{"formula": "Bi4Hf5", "sg": "P63/mcm", "xc": "r2SCAN, intrinsic part, bands filled at 300 K", "spin Hall conductivity σ_SH from the r2SCAN meta-GGA [ħ/e S/cm]": -897, "r²SCAN intrinsic SHC for a spin current polarized along its flow direction [ħ/e S/cm]": 103}